First-principles data

Crystal  Symmetry  Theory  net magnetization [μ_B/atom]
Fe₅Al₂  R3̄m, No. 166  r2SCAN  1.73